columbite calcium metaniobate; PET-OMat (a learned potential that was trained on PBE), at its own relaxed structure and not DFT's; unit-cell volume (Z = 4): 474.8 Å³
lead-tin yellow type I (Pb2SnO4) (P42/mbc, #135); r2SCAN+rVV10; unit-cell volume: 483.6 Å³; number of atoms in the cell: 28
tetragonal ZnZr4Mg (P4/mmm, #123); r²SCAN (remark: doubtful: it relaxed to a cell whose proportions differ from the given one's by over 8%); cell volume V: 131.1 Å³; number of formula units Z: 1
orthorhombic GaIn3Se3S (Pmc21, #26); r2SCAN+D4; cell volume: 445.1 Å³; number of atoms in the cell: 16
tetragonal Rh2YGe2 (I4/mmm, #139); r²SCAN; unit cell volume: 173.9 Å³; number of atoms in the cell: 10; volume per atom: 17.39 Å³
monoclinic NbOFBr2 (C2, #5); SevenNet-l3i5+D3(BJ) (machine-learned potential); volume of the unit cell (20 atoms): 464.3 Å³; volume per atom: 23.21 Å³
monoclinic Al2GaInP4 (Cm, #8); PET-OMat-S (machine-learned potential); unit cell volume: 354.3 Å³; number of formula units Z: 2
monoclinic Al7InN5AsP2 (Pm, #6); r2SCAN+D3(BJ); unit cell volume: 229.4 Å³; number of atoms in the cell: 16
tetragonal In2SeBr4 (I4/mmm, #139); GGA-PBEsol; unit-cell volume (Z = 2): 457.2 Å³
tetragonal AlIn4AgSe8 (P-42m, #111); CAM-B3LYP; unit-cell volume: 412.0 Å³; number of formula units Z: 1
rhombohedral TaAu3S3Te (R3m, #160); r²SCAN; unit cell volume (hexagonal axes): 648.7 Å³; number of atoms in the cell: 24
Na2CaNI (P4/mmm); LAK; cell volume: 114.6 Å³; number of atoms in the cell: 5